Calculations on Nb$_2$O$_5$ (C2, No. 5) with r2SCAN yield a volume of the conventional unit cell of 158.9 Å³, a number of formula units Z of 2 and a volume per atom of 11.35 Å³.

Calculations on ScTlZr$_4$ (Cmmm, No. 65) with N12 yield a volume of the conventional unit cell of 269.8 Å³ and a number of atoms in the cell of 12.

Calculations on Sc2HfN (P63/mmc) with r2SCAN yield a volume of the conventional unit cell of 139.7 Å³ and a number of formula units Z of 2.

With r2SCAN, we obtain for perovskite CuF$_3$Rb (I4/mcm, No. 140) a volume of the conventional unit cell (Z = 4) of 284.2 Å³.

Calculations on MgCdZn2O4 (P1) with SevenNet-0 (machine-learned potential) yield a volume of the conventional unit cell of 225.0 Å³ and a number of atoms in the cell of 16.

With r2SCAN, we obtain for CaF$_6$In (Fm$\bar{3}$m, No. 225) a volume of the conventional unit cell (32 atoms) of 645.5 Å³.

With r2SCAN, we obtain for GeI$_3$Tl (Pnma, No. 62) a volume of the conventional unit cell (Z = 4) of 751.4 Å³.

Calculations on CsCl-type MnV with PBEsol yield a volume of the conventional unit cell (2 atoms) of 22.84 Å³.

Calculations on O$_4$SiTh (I4$_1$/amd, No. 141) with LAK yield a volume of the conventional unit cell of 328.6 Å³ and a number of atoms in the cell of 24.

Calculations on GaSiSr (Pmmm, No. 47) with HSE06 yield a volume of the conventional unit cell of 144.2 Å³ and a number of atoms in the cell of 6.

Calculations on Co$_2$FeMn (P4/mmm, No. 123) with HSE06 yield a volume of the conventional unit cell (4 atoms) of 49.50 Å³ and a volume per atom of 12.37 Å³.

With PBEsol+D3(BJ), we obtain for Br$_2$H$_2$O$_2$PbSr (Cm, No. 8) a volume of the conventional unit cell (Z = 2) of 287.2 Å³ and a volume per atom of 17.95 Å³.

With r2SCAN, we obtain for VRh (P2/m) a volume of the conventional unit cell (6 atoms) of 80.34 Å³ and a volume per atom of 13.39 Å³.

With RPBE, we obtain for rutile O$_2$Ti a volume of the conventional unit cell (6 atoms) of 65.63 Å³.

Calculations on Al$_3$Ga$_5$NSb$_7$ (Pmm2, No. 25) with PET-OMAD-S (machine-learned potential) yield a volume of the conventional unit cell of 412.0 Å³ and a number of atoms in the cell of 16.

With r2SCAN, we obtain for AsK$_3$S$_4$ (I$\bar{4}$3m, No. 217) a volume of the conventional unit cell of 451.7 Å³ and a number of atoms in the cell of 16.

With r2SCAN, we obtain for B$_2$S$_3$Si (R$\bar{3}$m, No. 166) a volume of the conventional unit cell (hexagonal axes) of 3551 Å³ and a number of formula units Z of 18.

Calculations on WMoTe4 (Cmm2) with SCAN+rVV10 yield a volume of the conventional unit cell of 311.6 Å³, a number of formula units Z of 2 and a volume per atom of 25.97 Å³.

With r²SCAN+U, we obtain for F$_6$NiZr (R$\bar{3}$, No. 148) a volume of the conventional unit cell (hexagonal axes, 24 atoms) of 344.2 Å³ and a volume per atom of 14.34 Å³.

Calculations on Cd$_2$LiScTe$_4$ (Fmm2, No. 42) with PET-OMat-S (machine-learned potential) yield a volume of the conventional unit cell of 1125 Å³ and a number of atoms in the cell of 32.

Calculations on Hf$_2$Si (P$\bar{6}$2m, No. 189) with LDA yield a volume of the conventional unit cell (9 atoms) of 162.7 Å³.

Calculations on C$_3$NTa$_4$ (Pm$\bar{3}$m, No. 221) with PBE yield a volume of the conventional unit cell (8 atoms) of 88.97 Å³.

Calculations on La3Pb (Pm-3m) with PBEsol yield a volume of the conventional unit cell of 126.9 Å³ and a number of atoms in the cell of 4.

Calculations on Ga$_2$NbV$_2$ (C2/m, No. 12) with r2SCAN yield a volume of the conventional unit cell of 148.8 Å³ and a number of formula units Z of 2.

Calculations on GeSSc$_2$ (R$\bar{3}$m, No. 166) with r2SCAN yield a volume of the conventional unit cell (hexagonal axes) of 234.5 Å³ and a number of formula units Z of 3.

With r2SCAN, we obtain for La$_2$Ni$_4$Sb$_3$Zn (P$\bar{4}$m2, No. 115) a volume of the conventional unit cell (Z = 1) of 193.3 Å³.

With r²SCAN+rVV10, we obtain for CaO$_8$Te$_3$ (P4$_2$/m, No. 84) a volume of the conventional unit cell (24 atoms) of 302.9 Å³.

Calculations on Al$_2$KNaSe$_6$Si$_2$Te$_2$ (P1, No. 1) with r²SCAN+rVV10 yield a volume of the conventional unit cell (14 atoms) of 407.4 Å³.

Calculations on Cl$_4$CuGa (I$\bar{4}$, No. 82) with HSEsol yield a volume of the conventional unit cell of 302.3 Å³ and a number of formula units Z of 2.

With PET-MAD-S 1.6 (machine-learned potential), we obtain for mohite (Cu$_2$S$_3$Sn) a volume of the conventional unit cell of 479.6 Å³ and a number of atoms in the cell of 24.

With r²SCAN-L, we obtain for PdPtSn$_4$ (P4/mmm, No. 123) a volume of the conventional unit cell of 139.7 Å³ and a number of atoms in the cell of 6.

With PET-OMat-S (machine-learned potential), we obtain for Al$_5$AsNP$_3$ (Imm2, No. 44) a volume of the conventional unit cell (Z = 2) of 374.6 Å³ and a volume per atom of 18.73 Å³.